Simulation summary

Crystal, Symmetry, System, Theory, net magnetization [μ_B/atom]
tetragonal B2SeS2, P-4m2, -, r2SCAN+rVV10, 0.0
TiAlH6, R-3, on the lattice of CrAlH6, PBEsol, 0.1
LuSc2Co4Pd2In3, Immm, -, r2SCAN, 0.0
rhombohedral Zn2CrAl3O8, R-3m, -, MS-B86bl, 0.2
Ba4CeIr3O12, C2/m, -, r2SCAN, 0.0
monoclinic Al2Si3C4O, P2_1, -, r2SCAN+rVV10, 0.0
CaB2O4, Pbcn, -, r2SCAN, 0.0
orthorhombic Zr2Fe2In, Cmmm, -, r2SCAN, 0.0